Re3Si (Fm-3m) / hybrid DFT (HSE06) / conventional cell volume (Z = 4) 222.2 Å³ / volume per atom 13.89 Å³
Al2Cu2Rh (Cm, no. 8) / hybrid DFT (HSE06) / conventional cell volume (Z = 2) 131.7 Å³
BaPd2Al2 (I4/mmm) / DFT (r2SCAN) / conventional cell volume (10 atoms) 219.5 Å³
AlRhZrCa (F-43m, no. 216) / vdW-DF-cx / conventional cell volume 287.8 Å³ / number of atoms in the cell 16